Simulation summary

Task: estimate the r2SCAN+rVV10 result for Ce₂NI₃ (space group C2/m, no. 12).
Answer: exfoliation energy (E_exf) 14.5 meV/Å², energy of exfoliation 54 meV per atom, monolayer IP 4.47 eV and monolayer EA 4.24 eV

Task: estimate the r2SCAN result for the Zr-Mn-Bi compound Zr₅MnBi₃ (space group P6̄2m, no. 189).
Answer: zirconium 4d occupation number per atom 3.3, occupied Zr 4d band center relative to the Fermi level -1.85 eV, manganese 3d occupation number per atom 5.6, occupied Mn 3d band center relative to the Fermi level -2.75 eV, bismuth 6s occupation number per atom 1.6 and occupied Bi 6s band center relative to the Fermi level -11.82 eV

Q: What does r2SCAN give for the Co-Pd-Au compound CoPd₆Au (space group P4/mmm, no. 123)?
A: The bare plasma frequency ωpl is 5.52 eV, the Fermi velocity vF (rms) is 4.05 ×10⁵ m/s, the product of resistivity and mean free path is 8.80 ×10⁻¹⁶ Ω m², the minimum plasma frequency is 5.15 eV, the ωp,max is 5.69 eV and the resistivity scaling figure of merit ρλ for the best axis is 8.13 ×10⁻¹⁶ Ω m².

Task: estimate the LDA result for GeSn9 (space group R3m) (+3% biaxial strain in the (0001) plane, other dimensions held).
Answer: theoretical VBM–CBM gap 0.0 eV

Q: What does r2SCAN+rVV10 give for AgBSe₂ (space group P1̄, no. 2) (at 300 kelvin)?
A: The lattice thermal conductivity (kL) is 0.74 W m-1 K-1, the isotopically pure lattice thermal conductivity is 0.75 W m-1 K-1, the lattice thermal conductivity κL for 100 nm grains is 0.59 W m-1 K-1, the phonon thermal diffusivity Dph is 0.50 mm²/s, the heat capacity at constant volume (Cv) is 1.48 MJ/(m³ K) and the anharmonic phonon linewidth as a percentage of phonon frequency (weighted by heat capacity) is 6.0.

Experiment gives AlP (F-43m) a formation enthalpy of -167 kJ/mol (zinc blende, 298 K).
Q: What does BEEF-vdW give for zinc blende AlP?
A: The formation enthalpy is -0.7 eV atom⁻¹.

Q: What does r2SCAN + spin-orbit coupling give for silver copper indium telluride (Ag₃CuIn₄Te₈) (space group P4̄, no. 81) (remark: The undoped crystal's own electrons and holes change the coefficient by 10 μV/K or more up to 10¹⁸ per cm³ at 600 K and up to 10¹⁹ at 900 K, and the second set's often at heavier doping and lower temperature too. Those values, of which some even have their sign reversed, hang on the gap, and on giving electrons and holes the same relaxation time. r2SCAN usually makes a gap too narrow. HSE06 gives these bands a gap of 0.77 eV)?
A: The S_undoped(300 K) is -454 μV K⁻¹, the S_undoped(600 K) is -221 μV K⁻¹ and the S_undoped(900 K) is -152 μV K⁻¹.

Q: What does HSE06 + spin-orbit coupling give for conduction-band electrons in olivine-type MgAl₂S₄?
A: The maximum power factor divided by relaxation time at 300 K is 7.4 ×10¹⁰ W/(m K² s) and the maximum power factor divided by relaxation time at 600 K is 19 ×10¹⁰ W/(m K² s).